First-principles data

According to r2SCAN+D4, zinc monoxide (ZnO) [R3m] has a volume of the conventional unit cell (hexagonal axes, 30 atoms) of 351.1 Å³.
At the rigid-ion Morse (force field) level, calcium magnesium dioxide (CaMgO2) [Fd-3m] shows a volume of the conventional unit cell (Z = 16) of 739.8 Å³.